Q: What does LDA give for AuCuAgIn4 (space group P1) (remark: doubtful: it includes the strain energy of another functional's geometry)?
A: The ΔH_mix relative to AuAg2In4 (C2/m) and AuCu2In4 (C2/m) is 12.75 meV/atom.